{"compound": "KNbO3/BaTiO3 interface on SrTiO3(001)", "method": "a dielectric-dependent hybrid with spin–orbit coupling", "calculated first layer's gap [eV]": 2.983, "calculated second layer's gap [eV]": 3.203}